DFT results

[MN12-L] rock-salt vanadium nitride (Fm-3m): calculated E_g = 0.0 eV [expt.: band gap 0 eV (NaCl type, a metal, no gap)]
[r2SCAN + SOC] HfZr2Ni4Bi4 (I-42m): spin splitting of the valence band = 42 meV, valence-band linear Rashba/Dresselhaus spin-splitting coefficient = 0.57 eV Å, spin splitting Δ_CB = 11 meV, spin-splitting strength α in the conduction band = 0.35 eV Å
[MS1] NbLiCu4 (F-43m): formation enthalpy = 0.1 eV per atom
[r²SCAN] Sc2FeGe2 (Pbam): number of 3d electrons per scandium atom in filled states = 1.9, occupied Sc 3d band center relative to the Fermi level = -1.96 eV, number of 3d electrons per iron atom in filled states = 6.7, occupied Fe 3d band center relative to the Fermi level = -2.45 eV, number of 4s electrons per germanium atom in filled states = 1.4, occupied Ge 4s band center relative to the Fermi level = -9.14 eV